formula, space group, case, method, remark, result, expt.
Sc3RhAl3Ge2, P-62m, -, r2SCAN meta-GGA, -, ε_1 at 633 nm 11; absorptive part ε_2 of the complex permittivity for 633 nm light 20, -
CaNi5P2, Immm, -, r2SCAN meta-GGA, -, orbital-resolved DOS at E_F for Ca 3d (eV⁻¹ per Ca atom) 0.22; orbital-resolved DOS at E_F for Ni 3d (eV⁻¹ per Ni atom) 0.71; orbital-resolved DOS at E_F for P 3p (eV⁻¹ per P atom) 0.41, -
Cs3PSe4, Pnma, -, r²SCAN+rVV10, -, rate of change of the band gap with pressure 73.4 meV/GPa; calculated band gap volume deformation potential -1.23 eV; calculated V(∂E_g^dir/∂V) -1.42 eV; bulk modulus under hydrostatic loading 16.7 GPa, -
(101)-oriented ordered AgAlSe0.5S1.5 surface, C2, -, r2SCAN meta-GGA, -, γ_surf 0.57 J/m^2, -
Y3Rh2AuZn3, P-62m, -, r2SCAN meta-GGA, -, C_abs/V of a small sphere in water (400–700 nm) 17 μm²/μm³; C_abs/V of a small sphere in water (700–1350 nm) 4.8 μm²/μm³, -
V(BF4)2, C2/m, -, r²SCAN+U+rVV10 and HSE06, -, static dielectric constant 3.4, -
Ta3Nb4Rh, P4/mmm, -, r2SCAN meta-GGA, -, plasma energy 5.73 eV; Fermi velocity v_F (rms) 4.71 ×10⁵ m/s; product of electrical resistivity ρ and carrier mean free path λ 7.77 ×10⁻¹⁶ Ω m²; minimum unscreened plasma frequency 4.46 eV; max. plasma freq. 6.26 eV; product of bulk resistivity and mean free path (ρ_0λ) along the optimal axis 6.42 ×10⁻¹⁶ Ω m², -
Y3O4Br, Cmcm, "V_Br, at the chemical potential limit most favorable to the defect", r²SCAN with HSE06 band edges, -, formation energy at the VBM for charge state +1 -3.15 eV; formation energy at the VBM for charge state 0 1.01 eV; formation energy at the VBM for charge state -1 5.91 eV; formation energy at the VBM for charge state -2 11.75 eV; formation energy at the VBM for charge state -3 18.11 eV, -
α-LaS2, P21/c, -, HSE06 hybrid DFT, -, calculated minimum direct band gap 1.84 eV; calculated band gap with SOC 1.33 eV, -
HfCo2Zn, Fm-3m, -, r2SCAN meta-GGA, -, average volume per atom 13.6 A^3/atom, -
ordered Sn0.5Ge0.5O2, I41md, -, r2SCAN meta-GGA, -, ⟨ħω_LO⟩ 73 meV, -
rock-salt MgSe, Fm-3m, -, HSE06 hybrid DFT, -, calculated E_g 2.65 eV, "MgSe (zinc blende, F-43m): band gap = 4.05 eV (300 K)"
CoNi4, R-3m, -, r2SCAN meta-GGA, -, linear thermal expansion coefficient α_a at 300 K 11.8 ppm/K; thermal expansion coefficient along the b axis at 300 K 11.8 ppm/K; linear thermal expansion coefficient along the c axis at 300 K 10.5 ppm/K, -
BaPt2S4, P21/m, -, r2SCAN meta-GGA, -, root-mean-square displacement of Ba along one axis at 298 K 0.123 Å; root-mean-square displacement of Pt along one axis at 298 K 0.085 Å; root-mean-square displacement of S along one axis at 298 K 0.099 Å, -
ZnGa2Te3Se, P1, holes, HSE06 with spin–orbit coupling, -, thermopower S with 1e+18 carriers/cm³ at 600 K 530 uV/K; thermopower S with 1e+19 carriers/cm³ at 600 K 338 uV/K; thermopower S with 1e+20 carriers/cm³ at 600 K 178 uV/K; thermopower S with 1e+21 carriers/cm³ at 600 K 75 uV/K, -
perovskite Mn2CrSbO6, -, -, r²SCAN+U, -, vibrational Helmholtz free energy at 50 K 66 meV/atom; vibrational Helmholtz free energy at 100 K 65 meV/atom; vibrational Helmholtz free energy at 200 K 56 meV/atom; vibrational Helmholtz free energy at 298 K 41 meV/atom; vibrational Helmholtz free energy at 600 K -44 meV/atom; vibrational Helmholtz free energy at 1000 K -212 meV/atom, -
W4NbMoGe4Si8, Amm2, -, r2SCAN meta-GGA, -, mean bond length at the Nb site for 10-fold coordination 2.662 Å, -
Ba5V3O12F, P63/m, "Vac_O, 12i site, fractional coordinates 0.09, 0.35, 0.58, growth regime where this defect forms most readily", r²SCAN with HSE06 band edges, further charges may be stable, formation energy at the VBM for charge state +2 -5.69 eV; formation energy at the VBM for charge state +1 -2.85 eV; formation energy at the VBM for charge state 0 0.63 eV; formation energy at the VBM for charge state -2 12.17 eV, -
YOS, Cmce, -, r2SCAN meta-GGA, -, vibrational Helmholtz free energy at 50 K 52 meV/atom; vibrational Helmholtz free energy at 100 K 50 meV/atom; vibrational Helmholtz free energy at 200 K 38 meV/atom; vibrational Helmholtz free energy at 298 K 18 meV/atom; vibrational Helmholtz free energy at 600 K -82 meV/atom; vibrational Helmholtz free energy at 1000 K -273 meV/atom, -
AgSb2F12, P-1, -, r²SCAN+rVV10, -, Ag spin moment magnitude (with SOC) 0.62 μB, -
ordered K3AuI0.5Br1.5, C2, -, PET-MAD-S 1.6 (machine-learned potential), -, minimum optical phonon frequency ω_min at the Γ point (imaginary modes negative) 36.58 cm⁻¹, -
HfVNi2Ge2, Pmm2, (2+2) SL, r2SCAN meta-GGA, -, mean bond length at the Hf site for 14-fold coordination 2.841 Å, -
"monoclinic ScNbO4(110)/orthorhombic Si2N2O(110) junction, fit 2", -, -, r²SCAN+rVV10, -, work of separation per unit area 2.01 J/m^2; shortest interatomic distance across the interface 1.65 Å; interface dipole barrier -1.14 eV, -
C22H28Cd2Cl2N4O6, P-1, -, r²SCAN+rVV10, -, stiffness matrix element C45 1.5 GPa; stiffness matrix element C46 -0.4 GPa; stiffness matrix element C56 1.3 GPa, -
W5MoN6, P-62m, -, PBEsol+SOC, -, density of electronic states g(E) within roughly 0.4 eV on either side of the Fermi level 0.540 states/eV per atom, -
MnHf3Se6, R-3, -, r2SCAN meta-GGA, -, largest on-site spin moment (sphere-integrated) 4.13 μB, -
V5Mo4Mn, P4/mmm, -, r2SCAN meta-GGA, -, orbital-resolved DOS at E_F for V 3d (eV⁻¹ per V atom) 0.56; orbital-resolved DOS at E_F for Mo 4d (eV⁻¹ per Mo atom) 0.44; orbital-resolved DOS at E_F for Mn 3d (eV⁻¹ per Mn atom) 0.36, -
MnCu3Zn12, P4/mmm, -, r2SCAN meta-GGA, -, logarithmic volume derivative of the magnetic moment 0.84; bulk modulus under hydrostatic loading 110 GPa, -
B1 HfC, -, 300 K, r2SCAN meta-GGA, "metallic, and in good metals electrons carry most of the heat; the lattice part leaves out scattering by electrons, so may be too high", electronic thermal conductivity from the Wiedemann–Franz law at 300 K 56 W/mK; lattice component of thermal conductivity (κ_l) 72 W/mK; k_L (no isotope scattering) 84 W/mK; lattice thermal conductivity of a polycrystal with 100 nm grains 35 W/mK; phonon thermal diffusivity D_ph 29 mm²/s; constant-volume volumetric heat capacity ρc_v 2.51 MJ/(m³ K); anharmonic phonon line width in % of frequency (heat-capacity-weighted average) 0.57, thermal conductivity = 22.2 W/(m K) (cubic)
ScMg2Au6, C2/c, -, r2SCAN meta-GGA, -, unsigned quadrupole coupling constant (QCC) of Mg 1.52 MHz; highest nuclear quadrupole resonance frequency of magnesium 0.408 MHz, -
Sc2RuAu, P4/mmm, -, r2SCAN meta-GGA, -, stiffness matrix element C11 220 GPa; stiffness matrix element C12 83.5 GPa; stiffness matrix element C13 106 GPa; stiffness matrix element C33 161 GPa; stiffness matrix element C44 54.2 GPa; stiffness matrix element C66 44.2 GPa, -
Ga2GeSe, P-4m2, -, G0W0 from r²SCAN (with r²SCAN's spin-orbit coupling added), -, "calculated minimum direct band gap (G0W0+SOC) 0.71 eV; calculated direct QP gap minus fundamental QP gap (G_0W_0, SOC included) 0.00 eV", -